monoclinic KGaTe2 (#15) / r²SCAN+rVV10 / lowest Γ-point optical vibrational wavenumber: -22 cm⁻¹ / max. Gamma-point phonon frequency (incl. LO/TO splitting): 233 cm⁻¹
Mn6Ti5Ge7O30 (P-1) / r²SCAN+U / lowest Γ-point optical vibrational wavenumber: 89 cm⁻¹